Calculated properties

r2SCAN with HSE06 band edges predicts that O on F's site in ZnSnF6 (R-3) has a zero phonon line (hole capture at charge -1) of 4.00 eV, a relaxation energy (hole capture at charge -1) of 1.52 eV, a mean phonon energy (hole capture at charge -1) of 50 meV, a lower bound on the Huang Rhys factor (hole capture at charge -1) of 30.2 and an emission peak if radiative (hole capture at charge -1) of 2.48 eV. r2SCAN with HSE06 band edges gives zirconium-site aluminum in hafnium zirconium oxide Hf₃ZrO₈ (I4̄2m) a zero phonon line (electron capture at charge 0) of 5.18 eV, a relaxation energy (electron capture at charge 0) of 1.89 eV, a mean phonon energy (electron capture at charge 0) of 49 meV, a lower bound on the Huang Rhys factor (electron capture at charge 0) of 38.4, a classical barrier to nonradiative capture (electron capture at charge 0) of 1.43 eV and an emission peak if radiative (electron capture at charge 0) of 3.29 eV.